{"formula": "orthorhombic strontium ruthenium sulfide (SrRu₂S₅)", "sg": "Cmc2₁", "xc": "PET-MAD, harmonic, on a structure that the potential relaxed and DFT didn't", "lowest Γ-point optical phonon frequency from a machine-learned potential (negative if imaginary) [cm-1]": 17, "highest Γ-point phonon frequency without LO-TO splitting (machine-learning potential) [cm-1]": 418, "MLIP-predicted frequency of the softest cell-doubling mode (negative for an unstable mode) [cm-1]": 7, "largest imaginary phonon frequency from a machine-learning potential (given as negative, 0 if none) [cm-1]": 0, "maximum phonon frequency (machine-learning potential) [cm-1]": 419, "⟨ω_ph⟩ (ML potential) [cm-1]": 247}
{"formula": "tetragonal strontium lanthanum zinc oxide (SrLa₂ZnO₅)", "sg": "I4/mcm", "xc": "a learned potential, harmonic, on a structure that the potential relaxed and DFT didn't", "lowest Γ-point optical phonon frequency from a machine-learned potential (negative if imaginary) [cm-1]": 44, "highest Γ-point phonon frequency without LO-TO splitting (machine-learning potential) [cm-1]": 666, "MLIP-predicted frequency of the softest cell-doubling mode (negative for an unstable mode) [cm-1]": -97, "largest imaginary phonon frequency from a machine-learning potential (given as negative, 0 if none) [cm-1]": -97, "maximum phonon frequency (machine-learning potential) [cm-1]": 699}
{"formula": "triclinic GeN₂S₂O₈F₆", "sg": "P1̄", "xc": "a learned potential, harmonic, on a structure that the potential relaxed and DFT didn't", "lowest Γ-point optical phonon frequency from a machine-learned potential (negative if imaginary) [cm-1]": 36, "highest Γ-point phonon frequency without LO-TO splitting (machine-learning potential) [cm-1]": 2337, "MLIP-predicted frequency of the softest cell-doubling mode (negative for an unstable mode) [cm-1]": 10, "largest imaginary phonon frequency from a machine-learning potential (given as negative, 0 if none) [cm-1]": 0, "maximum phonon frequency (machine-learning potential) [cm-1]": 2340, "⟨ω_ph⟩ (ML potential) [cm-1]": 475}
{"formula": "orthorhombic lanthanum hafnium oxide (LaHfO)", "sg": "Pmma", "xc": "PET-MAD, harmonic, on a structure that the potential relaxed and DFT didn't", "lowest Γ-point optical phonon frequency from a machine-learned potential (negative if imaginary) [cm-1]": 13, "highest Γ-point phonon frequency without LO-TO splitting (machine-learning potential) [cm-1]": 355, "MLIP-predicted frequency of the softest cell-doubling mode (negative for an unstable mode) [cm-1]": 6, "largest imaginary phonon frequency from a machine-learning potential (given as negative, 0 if none) [cm-1]": 0, "maximum phonon frequency (machine-learning potential) [cm-1]": 355, "⟨ω_ph⟩ (ML potential) [cm-1]": 168}
{"formula": "hexagonal indium molybdenum nitride (InMo₂N₃)", "sg": "P6̄m2", "xc": "PET-MAD, harmonic, on a structure that the potential relaxed and DFT didn't", "lowest Γ-point optical phonon frequency from a machine-learned potential (negative if imaginary) [cm-1]": 52, "highest Γ-point phonon frequency without LO-TO splitting (machine-learning potential) [cm-1]": 725, "MLIP-predicted frequency of the softest cell-doubling mode (negative for an unstable mode) [cm-1]": 41, "largest imaginary phonon frequency from a machine-learning potential (given as negative, 0 if none) [cm-1]": 0, "maximum phonon frequency (machine-learning potential) [cm-1]": 736, "⟨ω_ph⟩ (ML potential) [cm-1]": 365}
{"formula": "orthorhombic intermetallic LiNb₃", "sg": "Cmme", "xc": "a learned potential, harmonic, on a structure that the potential relaxed and DFT didn't", "lowest Γ-point optical phonon frequency from a machine-learned potential (negative if imaginary) [cm-1]": 13, "highest Γ-point phonon frequency without LO-TO splitting (machine-learning potential) [cm-1]": 323, "MLIP-predicted frequency of the softest cell-doubling mode (negative for an unstable mode) [cm-1]": 2, "largest imaginary phonon frequency from a machine-learning potential (given as negative, 0 if none) [cm-1]": 0, "maximum phonon frequency (machine-learning potential) [cm-1]": 391, "⟨ω_ph⟩ (ML potential) [cm-1]": 171}
{"formula": "tetragonal niobium silicide (Nb₅Si₂)", "sg": "P4/mbm", "xc": "PET-MAD, harmonic, on a structure that the potential relaxed and DFT didn't", "lowest Γ-point optical phonon frequency from a machine-learned potential (negative if imaginary) [cm-1]": 38, "highest Γ-point phonon frequency without LO-TO splitting (machine-learning potential) [cm-1]": 452, "MLIP-predicted frequency of the softest cell-doubling mode (negative for an unstable mode) [cm-1]": 16, "largest imaginary phonon frequency from a machine-learning potential (given as negative, 0 if none) [cm-1]": 0, "maximum phonon frequency (machine-learning potential) [cm-1]": 453, "⟨ω_ph⟩ (ML potential) [cm-1]": 217}